First-principles data

## alpha-SnO in P4/nmm
optB88-vdW results
remark: without LO-TO splitting
highest optical phonon frequency at Γ: 430 cm^-1

## Ca₂RhIr₃Sn₄ in P-4m2, Sn-119 Moessbauer spectrometry
r²SCAN results
average Mössbauer isomer shift (IS) referenced to CaSnO₃ or SnO₂: 1.57 mm/s

## Sr₃HfGe₂O₉ in P-3m1
r²SCAN results
⟨q_Bader⟩(Sr): 1.62 e
⟨q_Bader⟩(Hf): 2.66 e
⟨q_Bader⟩(Ge): 2.56 e
⟨q_Bader⟩(O): -1.41 e

## AlN, C-Y pair (CN–YAl)
HSE results
E_bind for Fermi energy at mid-gap (energy released on pairing): -0.17 eV
E_bind for Fermi energy at the conduction band edge (energy released on pairing): -0.17 eV
E_bind for neutral defects (energy released on pairing): 0.63 eV

## beta-TiBr₃ in P6₃/mcm, at 300 K
r²SCAN+U+rVV10 results
lattice thermal conductivity (κ_l) along [100]: 0.72 W m-1 K-1
b-axis lattice thermal conductivity: 0.72 W m-1 K-1
κ_lat (c axis): 9.6 W m-1 K-1

## V₃Mo₂ in R-3m, (11-20) face, 8.5 Å film
HISS results
remark: doubtful: it includes the strain energy of another functional's geometry
surface energy γ: 3.08 J/m²

## BaYAgSe₃ in Cmcm, (001) face, outermost layer half a plane of BaAgSe, subsurface Se
r²SCAN+rVV10 results
energy of occupied surface states above the valence band maximum: 0.19 eV
isotropic surface stress f (tensile positive): 0.0 N/m

## BaNb8O14 in Pbam, at 600 K
r²SCAN results
lattice thermal conductivity (κ_l) along [100]: 2.7 W m-1 K-1
b-axis lattice thermal conductivity: 3.2 W m-1 K-1
κ_lat (c axis): 3.9 W m-1 K-1

## BaLa₅Ga₃ in Pmc2₁
r²SCAN results
density: 5.88 g/cc
ΔE vs. competing phases: 33 meV atom⁻¹
crystal binding energy relative to isolated atoms: 3.82 eV atom⁻¹
DOS at E_F: 0.36 per eV per atom

## Rh4Ge3Sb in Pm
r²SCAN results
ε_2 at 3 eV excluding the intraband (Drude) term: 16
ε_2 at 5 eV excluding the intraband (Drude) term: 13

## Cs2KVF6 in R-3m, (01-12) surface, ending in half a plane of Cs over F
r²SCAN+U results
shift of the outer Cs atoms toward the vacuum, relative to the slab midplane: -0.30 Å

## Ga2Te3 in I41md, electrons
HSE06+SOC results
thermoelectric power at 300 K and a carrier density of 1e+18 cm⁻³: -492 μV K⁻¹
thermoelectric power at 300 K and a carrier density of 1e+19 cm⁻³: -297 μV K⁻¹
thermoelectric power at 300 K and a carrier density of 1e+20 cm⁻³: -130 μV K⁻¹
thermoelectric power at 300 K and a carrier density of 1e+21 cm⁻³: -37 μV K⁻¹

## Ag₄NiAu in P4/mmm
MACE-MPA-0 (machine-learned potential) results
G_Hill: 29.60 GPa
Hill Young's modulus E_H: 80.59 GPa
elastic stiffness coefficient c11: 146.0 GPa
elastic stiffness coefficient c12: 61.45 GPa
elastic stiffness coefficient c13: 87.99 GPa
elastic stiffness coefficient c33: 107.7 GPa

## BaSe₃ in P-42₁m, N incorporated on the Se sublattice (NSe), site 2c at 0 0.5 0.17
HSE results
E(+/0) - E_VBM: 0.20 eV
E_CBM - E(+/0): 1.72 eV
E(0/-) - E_VBM: 1.19 eV
E_CBM - E(0/-): 0.72 eV

## ordered In₀.₈Al₀.₂N in I-4m2
r²SCAN results
density: 6.405 g/cc
mean nearest-neighbour distance: 2.090 Å
a: 3.435 Å
unit-cell parameter c: 24.45 Å
average nearest-neighbor distance at the 4-coordinate N site: 2.112 Å

## Sc3Au in Cmcm
GGA-PBEsol results
compression modulus: 73 GPa